First-principles data

| Compound | Space group | Functional | Remark | Result |
|---|---|---|---|---|
| NbAgCo3Ni intermetallic | R3m | r2SCAN | another spin order may be lower | total spin moment 4.17 μB/formula unit |
| CsTl2NpCl6 | P21/c | r2SCAN+U | - | magnetic moment 4.0 μB/formula unit |
| copper gold fluoride (CuAuF4) | C2/m | r2SCAN+rVV10 | - | magnetic moment 0.00 μB per formula unit |
| sodium lanthanum gold germanide (NaLaAu2Ge2) | P-3m1 | PBE | - | total spin moment 0.00 μB/formula unit |
| scandium monogermanide | P63/mmc | PBEsol | - | magnetic moment per formula unit 0.00 μB |
| magnesium aluminum telluride (MgAl2Te4) | P3m1 | vdW-DF3-opt2 | - | net moment 0.00 μB/formula unit |
| Ag2S | P212121 | r2SCAN | - | magnetic moment 0.00 μB per formula unit |
| RbKMn2F6 | I-42m | PBEsol | not the ground state | total magnetic moment per formula unit 10.0 μ_B |
| URuGa intermetallic | P-62m | PBEsol+SOC | - | total spin moment 1.11 μB/formula unit |
| YPb3 intermetallic | Pm-3m | r2SCAN+rVV10 | - | magnetic moment per formula unit 0.00 μB |
| F2MnO2Zn | Cmmm | MS-PBEl | another spin order may be lower | total spin moment 3.01 μB per formula unit |
| Co2RhPt intermetallic | P3m1 | PBEsol | another spin order may be lower | magnetic moment per formula unit 4.22 μB |
| FeVO4 | Cmcm | r2SCAN | - | magnetic moment 0.00 μB per formula unit |
| barium palladium antimonide (Ba3PdSb2) | Pnma | r2SCAN | - | M_tot 0.00 μB per formula unit |
| Mn5Fe2Pt7 | P4/mmm | mBEEF | not the ground state | magnetic moment per formula unit 29.89 μB |
| niobium iron carbide (NbFeC) | P4/nmm | r2SCAN | - | M_tot 0.00 μB per formula unit |
| PdCo2Ni | P21/m | r2SCAN | another spin order may be lower | total spin moment 4.74 μB/formula unit |
| thallium mercury telluride (Tl2Hg5Te8) | I-4m2 | r2SCAN+rVV10 | - | magnetic moment per formula unit 0.00 μB |
| CoAgCu intermetallic | C2/m | vdW-DF2 | another spin order may be lower | total magnetic moment per formula unit 1.49 μB |
| Ti4ON4 | I4/m | r2SCAN | - | total magnetic moment 0.00 μB per formula unit |
| PdCuSn intermetallic | P4/nmm | r2SCAN | - | magnetic moment 0.00 μB/formula unit |
| manganese copper germanide (MnCu5Ge2) | Amm2 | HSE06 | not the ground state | magnetic moment 4.41 μB per formula unit |
| CrPtGa intermetallic | P3m1 | rMGGAC | another spin order may be lower | magnetic moment 4.08 μB/formula unit |
| LiOH | P4/nmm | r2SCAN+rVV10 | - | magnetic moment 0.00 μB per formula unit |